First-principles data

Crystal & Space group & Theory & Result \\
\hline
Y₂Mg₃Ag₂ & C2/m & DFT (r2SCAN) & closest Mg–Ag contact distance 2.76 Å; closest Y–Ag contact distance 3.01 Å \\
BaYPdS3 & Cmcm & DFT (r2SCAN) & closest Pd–S contact distance 2.39 Å; closest Y–S contact distance 2.76 Å; closest Ba–S contact distance 3.14 Å \\
LiPb2PtO6 & P21/c & DFT (r2SCAN) & closest Pt–O contact distance 1.99 Å; closest Li–O contact distance 2.07 Å; closest Pb–O contact distance 2.25 Å \\
Ba₅Pd₂Sb & I4/mcm & DFT (r2SCAN) & shortest Pd–Pd distance 3.02 Å; closest Ba–Pd contact distance 3.34 Å; closest Ba–Sb contact distance 3.70 Å \\
Nd₅Ir₃ & P4/ncc & DFT (r2SCAN) & closest Nd–Ir contact distance 2.93 Å \\
Cs₂NaUCl₆ & Fm3̄m & r2SCAN+U & closest Na–Cl contact distance 2.74 Å; closest U–Cl contact distance 2.75 Å; closest Cs–Cl contact distance 3.88 Å \\
Ta2Ir2SnGe & Pm & DFT (r2SCAN) & closest Ta–Ir contact distance 2.56 Å; closest Ir–Ge contact distance 2.58 Å; closest Ir–Sn contact distance 2.64 Å \\
Zn₂SnSiAs₄ & I4̄2m & DFT (r2SCAN) & closest Si–As contact distance 2.38 Å; closest Zn–As contact distance 2.44 Å; closest Sn–As contact distance 2.64 Å \\
PbAtBr₂ & C2/m & r2SCAN+rVV10 & shortest At–At distance 2.91 Å; closest Pb–Br contact distance 2.98 Å \\
Rh₂AgZn₃ & P4/mmm & DFT (r2SCAN) & closest Rh–Zn contact distance 2.54 Å; closest Ag–Zn contact distance 2.74 Å \\
zirconium monoboride & R3̄m & DFT (r2SCAN) & shortest B–B distance 1.84 Å; closest Zr–B contact distance 2.52 Å \\
Pt₂B & Fm3̄m & DFT (r2SCAN) & closest Pt–B contact distance 2.33 Å \\
TaAl₂₈ & I4̄3m & DFT (r2SCAN) & shortest Al–Al distance 2.57 Å; closest Ta–Al contact distance 2.89 Å \\
CaY₃Pt₄ & I4/mmm & DFT (r2SCAN) & closest Y–Pt contact distance 2.96 Å; closest Ca–Pt contact distance 3.04 Å \\
Ba5SiAt4 & I4/m & r2SCAN+rVV10 & closest Ba–Si contact distance 3.19 Å; closest Ba–At contact distance 3.56 Å \\
Ru₂IrO₆ & P321 & DFT (r2SCAN) & closest Ru–O contact distance 1.96 Å; closest Ir–O contact distance 1.97 Å \\
CaLa₄Mg₂ & R3̄m & DFT (r2SCAN) & shortest La–La distance 3.32 Å; closest La–Mg contact distance 3.37 Å; closest Ca–Mg contact distance 3.49 Å \\
Ba2SrO3 & P-3m1 & DFT (r2SCAN) & closest Sr–O contact distance 2.64 Å; closest Ba–O contact distance 2.74 Å \\
Sr₆GaN & C2/m & r2SCAN+rVV10 & closest Sr–N contact distance 2.61 Å; closest Sr–Ga contact distance 3.27 Å \\
Na₂V₃Br₈ & R3̄m & r2SCAN+U+rVV10 & closest V–Br contact distance 2.65 Å; closest Na–Br contact distance 2.94 Å \\
Cs₃AuHF & P2₁/m & r2SCAN+rVV10 & closest Cs–F contact distance 2.83 Å; closest Cs–H contact distance 3.18 Å; closest Cs–Au contact distance 3.59 Å \\
ZrPt2Al4 & Pnma & DFT (r2SCAN) & closest Pt–Al contact distance 2.49 Å; closest Zr–Al contact distance 2.90 Å \\
InCrTaO₆ & P4₂nm & r2SCAN+U & closest Cr–O contact distance 1.89 Å; closest Ta–O contact distance 1.97 Å; closest In–O contact distance 2.10 Å \\
Gd3Ga5O12 & Ia-3d & DFT (r2SCAN) & closest Ga–O contact distance 1.85 Å; closest Gd–O contact distance 2.37 Å \\